First-principles data

[GGA-PBEsol] cubic ScIrCoIn in F-43m, no. 216: unit cell volume = 247.0 Å³, number of formula units Z = 4, volume per atom = 15.43 Å³
[PET-OMAD-S (machine-learned potential)] trigonal CdZnSSe in P3m1, no. 156: unit cell volume (4 atoms) = 93.86 Å³